Computed values

We ran DFT (r2SCAN) on CuInS2 [Pna2_1] and found that its modulus of elasticity in shear is 27.1 GPa, its E-modulus is 72.4 GPa, its transverse contraction ratio is 0.33, its density ρ is 4.74 g cm⁻³, its bulk modulus is 72.7 GPa and its elastic anisotropy (universal index) is 0.28. As measured, CuInS2 (chalcopyrite, I-42d) has a density of 4.75 g/cm³ and a bulk modulus of 71.1 GPa. When CsEuBr3 [Pnma] is calculated with r2SCAN+rVV10, the cesium phonon band centre is 48 cm⁻¹, the europium phonon band centre is 89 cm⁻¹ and the bromine phonon band centre is 81 cm⁻¹. When hole carriers in trigonal Te is calculated with HSE06+SOC, the maximum PF/τ at 300 K with a Seebeck coefficient of at least 100 μV/K in magnitude is 14 ×10¹⁰ W/(m K² s). When the Bi5Ti2O12(11-1) surface [C2/m] (Bi termination above 3 O) is calculated with DFT (r2SCAN), the specific surface energy is 0.5 J/m². We ran r2SCAN+U on CsVOF3 [Pbam] and found that its bulk modulus is 33 GPa. When SnTaS2 [P6_3/mmc] is calculated with DFT (r2SCAN), the imaginary part of the dielectric constant due to interband transitions at 0.5 eV is 23, the imaginary part of the dielectric constant due to interband transitions at 0.75 eV is 7.5, the imaginary part of the dielectric constant due to interband transitions at 1 eV is 12, the imaginary part of the dielectric constant due to interband transitions at 1.25 eV is 9.3, the imaginary part of the dielectric constant due to interband transitions at 1.5 eV is 9.4 and the imaginary part of the dielectric constant due to interband transitions at 2 eV is 8.7. We ran DFT (r2SCAN) on Ca2HfZrAs4 [P2/m] and found that its number of electrons in occupied 5d states per Hf atom is 2.7, its number of electrons in occupied 4d states per Zr atom is 2.8, its number of electrons in occupied 4s states per As atom is 1.6, its occupied As 4s band centre relative to EF is -10.62 eV, its number of electrons in occupied 4p states per As atom is 4.3 and its occupied As 4p band centre relative to EF is -2.53 eV. We ran r2SCAN+rVV10 on the KSnAsTe(111) surface [P4/mbm] and found that its specific surface energy is 0.5 J/m². When AgInHfS4 [Imma] is calculated with r2SCAN shifted to the HSE06 gap, the long-wavelength index of refraction is 2.72, the ion-clamped dielectric constant is 7.39, the n at 589 nm is 3.12, the long-wavelength birefringence is 0.108, the Δn at 589 nm is 0.132 and the direct absorption onset at α = 1 μm⁻¹ is 1.79 eV. When the monoclinic Gd2SiO5(100) surface (O termination above Gd, O and SiO, from the bulk band edges) is calculated with DFT (r2SCAN), the conduction band minimum below the vacuum level is 1.3 eV. When C6H11NO4 [C2] is calculated with r2SCAN+rVV10, the energy above hull (E_hull) is 137 meV/atom, the cohesive energy is 4.52 eV/atom and the density ρ is 1.50 g cm⁻³. When Sr2RhAg [P4/mmm] is calculated with PET-OMAD-S (machine-learned potential), the arithmetic mean of the Voigt and Reuss shear moduli is 19.74 GPa, the Hill-averaged Young's modulus is 51.40 GPa, the elastic constant C11 is 62.17 GPa, the elastic constant C12 is 36.12 GPa, the elastic constant C13 is 30.94 GPa and the elastic constant C33 is 68.90 GPa. When Co2PdSe6 [C2/m] is calculated with r2SCAN+rVV10, the mean Co Bader volume is 10.4 Å3, the mean Pd Bader volume is 15.6 Å3 and the mean Se Bader volume is 23.5 Å3. When a neutral O interstitial in MgCdSTe [P3m1] (36-atom cell) is calculated with hybrid DFT (HSE06), the calculated largest gap near EF is 1.608 eV and the calculated electronic gap between occupied and empty levels is 1.608 eV. When YCu6O8Cl [Fm-3m] is calculated with Meep, on r2SCAN, the wire-grid polarizer extinction ratio at 193 nm is 17.6 dB and the wire-grid polarizer transmittance at 193 nm is 37 %. We ran r2SCAN with HSE06 band edges on O vacancy in Al4SiO8 [C2/m] (site 4i at 0.36 0 0.54) (remark: further charges may be stable) and found that its (2+/0) charge transition level above the VBM is 3.63 eV and its (2+/0) charge transition level below the CBM is 3.00 eV. We ran r2SCAN with HSE06 band edges on a Te antisite on the S site in Cu2In2TeS3 [C2] (4c position, (x, y, z) = (0.25, 0.73, 0.73), growth chemical potentials minimizing the defect's E_form) and found that its formation energy (charge 0, Fermi level at VBM) is 0.13 eV. When PrNiIn [P-62m] is calculated with DFT (r2SCAN), the percentage change in lattice constant a for a volume change of 1% is 0.35 and the percent c-axis strain at 1% volumetric strain is 0.30. We ran BEEF-vdW on PSe2S3F [P1] (remark: doubtful: it relaxed to a cell whose proportions differ from the given one's by over 8%) and found that its hole eff. mass (directional harmonic avg.) is 0.641 mₑ. When Pd3Se2 [R32] is calculated with DFT (r2SCAN), the mean ε2 over 800–2500 nm (interband only, no Drude term) is 39. We ran r2SCAN+rVV10 on C5H6AgN3O3 [P1] and found that its density-of-states mass md* for holes is 7.7 mₑ, its effective valence band density of states (300 K) is 5.3e+20 cm⁻³ and its energy separation ΔE to the next valence band is 0.02 eV. When Y3Rh8Zn [R3m] is calculated with DFT (r2SCAN), the ΔHf is -0.6 eV/atom. When CaBi2F8 [C2/m] is calculated with hybrid DFT (HSE06), the calculated energy band gap is 5.9 eV. We ran r2SCAN+D4 on the Rb2NaAs(10-10) surface [P6_3/mmc] (film thickness 9.3 Å) (remark: doubtful: the gap is so narrow that the bands may be crossed or inverted) and found that its calculated lowest direct band-gap energy E_dir is 0.177 eV.